{"compound": "MgHg2MnTe4", "space_group": "P-4m2", "method": "HISS", "remark": "not the ground state", "volume of the unit cell [Å³]": 271.0, "number of atoms in the cell": 8}
{"compound": "Fe2V3", "space_group": "P4/mmm, no. 123", "method": "r2SCAN meta-GGA", "remark": "doubtful", "unit cell volume [Å³]": 127.5, "number of atoms in the cell": 10, "volume per atom [Å³]": 12.75}
{"compound": "CoGeSi", "space_group": "P2_1/m, no. 11", "method": "r2SCAN meta-GGA", "unit cell volume [Å³]": 80.39, "number of atoms in the cell": 6}
{"compound": "gallium iodate (Ga(IO3)3)", "space_group": "P6_3, no. 173", "method": "r2SCAN meta-GGA", "volume of the conventional unit cell [Å³]": 383.0, "number of formula units Z": 2}
{"compound": "Ca4NiPdRh2Zn2", "space_group": "Cm, no. 8", "method": "HSE06 hybrid DFT", "unit-cell volume [Å³]": 408.5, "number of atoms in the cell": 20, "volume per atom [Å³]": 20.43}
{"compound": "Au3Cr", "space_group": "Pm-3m, no. 221", "method": "PET-OMat-S (machine-learned potential)", "volume of the conventional unit cell [Å³]": 69.55, "number of atoms in the cell": 4}
{"compound": "O15Ru4Sr5", "space_group": "P-3c1, no. 165", "method": "r2SCAN meta-GGA", "conventional cell volume [Å³]": 601.4, "number of atoms in the cell": 48}
{"compound": "Nb2CH", "space_group": "P3m1, no. 156", "method": "r2SCAN meta-GGA", "cell volume V [Å³]": 44.60, "number of formula units Z": 1}
{"compound": "Au2GaSn2", "space_group": "Cmc21", "method": "MACE-MPA-0 (machine-learned potential)", "cell volume V (Z = 4) [Å³]": 503.5, "volume per atom [Å³]": 25.18}
{"compound": "La5RuSe4", "space_group": "I4/m", "method": "DFT (PBEsol)", "unit cell volume [Å³]": 544.6, "number of atoms in the cell": 20, "volume per atom [Å³]": 27.23}
{"compound": "magnesium metasilicate (MgSiO3)", "space_group": "C2/m, no. 12", "method": "DFT (PBE)", "unit-cell volume (Z = 4) [Å³]": 188.0}
{"compound": "Al4LaRhSi2", "space_group": "P4/mmm, no. 123", "method": "PET-OMAD-S (machine-learned potential)", "cell volume V [Å³]": 142.1, "number of atoms in the cell": 8}
{"compound": "Co2FeMg", "space_group": "P4/mmm", "method": "EAM (force field)", "remark": "doubtful: it relaxed to a cell whose proportions differ from the given one's by over 8%", "cell volume (Z = 1) [Å³]": 55.81}
{"compound": "La2PoSSe", "space_group": "Cm, no. 8", "method": "PET-MAD-S 1.6+D3(BJ) (machine-learned potential)", "cell volume [Å³]": 315.0, "number of formula units Z": 2}
{"compound": "SiH", "space_group": "P-3m1", "method": "rev-vdW-DF2", "unit cell volume [Å³]": 64.61, "number of atoms in the cell": 4}
{"compound": "Li4ZnN2", "space_group": "R-3m", "method": "MS1", "unit cell volume (hexagonal axes, 21 atoms) [Å³]": 211.0, "volume per atom [Å³]": 10.05}